First-principles data

In6NP4As [P3m1] was studied in r2SCAN50, where its volume of the unit cell equals 282.4 Å³ and its number of atoms in the cell equals 12.
Within r²SCAN, monoclinic Te₃SeO₈ [C2] is found to have a volume of the unit cell of 356.2 Å³ and a number of atoms in the cell of 24.
Within r²SCAN, tetragonal MgLaScO₄ [I4mm] is found to have a volume of the unit cell of 171.7 Å³ and a number of atoms in the cell of 14.
BePbZn2S4 [I-42m] was studied in vdW-DF3-opt1, where its volume of the unit cell (16 atoms) equals 324.9 Å³ and its volume per atom equals 20.30 Å³.
hexagonal GaAl₅ [P6̄m2] was studied in PET-OMAD-S (machine-learned potential), where its volume of the unit cell equals 98.67 Å³, its number of formula units Z equals 1 and its volume per atom equals 16.45 Å³.
Within r²SCAN, monoclinic Ba₃Zn₂O₅ [C2/m] is found to have a volume of the unit cell (60 atoms) of 1067 Å³ and a volume per atom of 17.79 Å³.
Within r²SCAN, rhombohedral AgTcO₃ [R3̄c] is found to have a volume of the unit cell (hexagonal axes, Z = 6) of 339.3 Å³.
monoclinic BaSr₂Pd₆Sn₃ [C2/m] was studied in PET-MAD-S 1.6 (machine-learned potential), where its volume of the unit cell (Z = 2) equals 591.4 Å³.
trigonal CaMgVI₆ [P312] was studied in rVV10, where its volume of the unit cell equals 321.7 Å³ and its number of atoms in the cell equals 9.
tetragonal Ta₁₂Os₃Ir [I4/mmm] was studied in MACE-MPA-0 (machine-learned potential), where its volume of the unit cell (32 atoms) equals 549.8 Å³.
Within r2SCAN+U+rVV10, CuMn2O6 [P-31m] is found to have a volume of the unit cell of 90.54 Å³ and a number of formula units Z of 1.
Within PBEsol+D3(BJ), hexagonal Cd₃N₂ [P6₃/mmc] is found to have a volume of the unit cell of 155.3 Å³ and a number of formula units Z of 2.
Within r2SCAN+rVV10, orthorhombic Li₂HgCl₄ [Cmmm] is found to have a volume of the unit cell of 287.7 Å³ and a number of atoms in the cell of 14.
Within r²SCAN, hexagonal Nb₂AuAl₃ [P6₃/mmc] is found to have a volume of the unit cell of 191.5 Å³ and a number of atoms in the cell of 12.
monoclinic MgCdSi₂As₄ [Pc] was studied in r2SCAN+rVV10, where its volume of the unit cell (16 atoms) equals 376.2 Å³.
Within HSE06, orthorhombic Sc₃AlO [Cmmm] is found to have a volume of the unit cell of 339.4 Å³, a number of formula units Z of 4 and a volume per atom of 16.97 Å³.